Calculated properties

compound, functional, result
Im-3m Cs(100) on I41/amd TiO2(112), r²SCAN+rVV10, shortest interatomic distance across the interface 2.76 Å; interface dipole -3.26 eV
WN(0001)/AlF₃(10-11) interface, r²SCAN+rVV10, shortest interatomic distance across the interface 2.04 Å; interface dipole -2.24 eV
Pt(111)/NbP(001) interface, r²SCAN+rVV10, shortest interatomic distance across the interface 2.58 Å
"ScPt₃(110)/Pb₂ZrTiO₆(100) [perovskite (110)] interface, fit 3", r²SCAN+rVV10, shortest interatomic distance across the interface 2.06 Å
Ag(100)/AlN(10-10) interface, r²SCAN+rVV10, shortest interatomic distance across the interface 2.26 Å; interface dipole -0.0707 eV
NiB(010)/Sb₂TeSe₂(0001) interface, r²SCAN+rVV10, shortest interatomic distance across the interface 2.58 Å
P3221 SiO2(10-10) on Cmc21 Si2N2O(110), r²SCAN+rVV10, shortest interatomic distance across the interface 1.62 Å
TiW(111) [bcc (111)]/YSF(0001) interface, r²SCAN+rVV10, shortest interatomic distance across the interface 1.94 Å; interface dipole -1.01 eV
Nb₃B₄(001)/BaF₂(110) interface, r²SCAN+rVV10, shortest interatomic distance across the interface 2.13 Å; interface dipole 2.85 eV
P63/mmc Tm(10-11) on P42/mnm SnO2(110), r²SCAN+rVV10, shortest interatomic distance across the interface 2.09 Å; interface dipole -2.20 eV
Cmcm Hf3AlN(010) on P4bm Ba2TiSi2O8(100), r²SCAN+rVV10, shortest interatomic distance across the interface 2.01 Å; interface dipole 1.66 eV
PtSi(101)/VS₄(11-1) interface, r²SCAN+rVV10, shortest interatomic distance across the interface 2.33 Å; interface dipole 0.69 eV
TiN(100)/rhombohedral LaAlO₃(11-20) interface, r²SCAN+rVV10, shortest interatomic distance across the interface 1.97 Å; interface dipole -0.230 eV
Ti₂AlN(0001)/Ca₃VN₃(010) interface, r²SCAN+rVV10, shortest interatomic distance across the interface 2.11 Å; interface dipole 3.78 eV
ScPt(110)/GeSe(100) interface, r²SCAN+rVV10, shortest interatomic distance across the interface 2.50 Å; interface dipole -0.51 eV
Rh(111)/B₄C(010) interface, r²SCAN+rVV10, shortest interatomic distance across the interface 1.99 Å
R-3 BaSnF6(01-12) on I-42d SiO2(100), r²SCAN+rVV10, shortest interatomic distance across the interface 1.60 Å
MoSi₂(110)/BeTe(110) interface, r²SCAN+rVV10, shortest interatomic distance across the interface 2.38 Å; interface dipole -0.365 eV
Ag(100)/tetragonal BaTiO₃(100) interface, r²SCAN+rVV10, shortest interatomic distance across the interface 2.39 Å; interface dipole 0.0472 eV
I4/mmm TiAl3(001) on Fm-3m NaBr(100), r²SCAN+rVV10, shortest interatomic distance across the interface 3.22 Å; interface dipole 1.05 eV
"TiSi₂(010) [Cmcm]/TbN(100) interface, fit 2", r²SCAN+rVV10, shortest interatomic distance across the interface 1.84 Å; interface dipole 1.39 eV
CuAu₃(110)/cubic GaN(110) interface, r²SCAN+rVV10, shortest interatomic distance across the interface 1.88 Å; interface dipole -0.21 eV
"Cu₂HgSiTe₄(001)/Cu₂O(110) interface, fit 2", r²SCAN+rVV10, shortest interatomic distance across the interface 1.98 Å
Imm2 Cu2SnTe3(010) on I41/amd Mo2N(101), r²SCAN+rVV10, shortest interatomic distance across the interface 2.53 Å